DFT (r2SCAN) run on monoclinic TiMo3SSe7 (Pm) (remark: doubtful: it includes the strain energy of another functional's geometry) finished: ΔE_f = -0.8 eV atom⁻¹
r²SCAN+rVV10 run on orthorhombic Ba3Ag4 (Immm) finished: ΔE_f = -0.2 eV atom⁻¹
MACE-MPA-0 (machine-learned potential) run on tetragonal Pb2SnTiO6 (P4/mmm) finished: ΔE_f = -2.0 eV atom⁻¹
PBE0 run on orthorhombic Ba2Al6O11 (Pnnm) finished: ΔE_f = -3.2 eV atom⁻¹
DFT (r2SCAN) run on Sc2Ni4GaSi3 (P-4m2) finished: ΔE_f = -0.7 eV atom⁻¹
DFT (PBEsol) run on tetragonal SrMgCuSi2 (I-4m2) finished: ΔE_f = -0.3 eV atom⁻¹
hybrid DFT (HSE06) run on monoclinic PbW2O8 (P2/c) finished: ΔE_f = -1.7 eV atom⁻¹
DFT (r2SCAN) run on orthorhombic PdRhTe (Pnma) finished: ΔE_f = -0.3 eV atom⁻¹
PBEsol+D3(BJ) run on RbAgBr2 (P4/nmm) finished: ΔE_f = -1.2 eV atom⁻¹
GAM run on orthorhombic CaLaAuSSe2 (Cmcm) finished: ΔE_f = -1.2 eV atom⁻¹
r²SCAN+rVV10 run on triclinic HoTe2O5Cl (P-1) finished: ΔE_f = -2.0 eV atom⁻¹
DFT (r2SCAN) run on orthorhombic NaCuHfSe3 (Pnma) finished: ΔE_f = -1.2 eV atom⁻¹